Cu4In3Sn2Sb (P3m1) by GGA-PBEsol → cell volume 199.2 Å³, number of atoms in the cell 10
Lu3Pd6AgAu2 (C2/m) by GGA-PBEsol → unit cell volume (Z = 2) 402.5 Å³